First-principles data

Q: What does r²SCAN+rVV10 give for C12H8Br2N4Ni [Pnnm, #58]?
A: The conventional cell volume (54 atoms) is 697.7 Å³.

Q: What does DFT-HSE06 give for AlPO4 [P6222, #180]?
A: The conventional cell volume (Z = 3) is 255.5 Å³.

Task: estimate the DFT-PBE result for tetragonal Sr2MgWO6.
Answer: conventional cell volume 254.9 Å³ and number of atoms in the cell 20

Q: What does DFT-r2SCAN give for Hf2IrPtCu2Al2 [P-4m2, #115]?
A: The conventional cell volume (8 atoms) is 123.0 Å³ and the volume per atom is 15.38 Å³.